| compound | symmetry | case | functional | remark | theoretical band gap E_g [eV] |
|---|---|---|---|---|---|
| Sn2HgBi2 | P-1 | (100) slab, 4.4 Å thin film | DFT-HSE06 | - | 0.00 |
| InAlSbAs | Pmm2 | - | DFT-r2SCAN | - | 0.74 |
| Bi2FeScO6 | P4/mmm | in the unit cell of Bi2FeAlO6 | OFR2 | - | 0.00 |
| NaPrO2 | I41/amd | - | DFT-r2SCAN | 4f levels left out | 3.86 |
| Cs2KAgO2 | Pnnm | - | DFT-HSE06 | - | 3.11 |
| monoclinic Sr2MnMoO6 | - | - | DFT-HSE06 | - | 2.14 |
| La4SnAsSe2 | P2/m | - | r2SCAN+rVV10 | - | 0.00 |
| Co3AgCu4 | Cm | - | PBEsol+DMFT | - | 0.00 |